LaPdIn [Pnma] by r²SCAN → calculated VBM–CBM gap 0.00 eV